Simulation summary

Compound  Space group  Method  Result
Rb2PdH6  Fm-3m  DFT (LDA)  static permittivity 5.6
Ba<sub>2</sub>O<sub>7</sub>P<sub>2</sub>  P1, triclinic  DFT-r2SCAN  elastic constant (C24) -6.7 GPa; elastic constant (C25) 2.3 GPa; elastic constant (C26) 14.1 GPa; elastic constant (C34) -5.7 GPa; elastic constant (C35) -2.9 GPa; elastic constant (C36) -3.5 GPa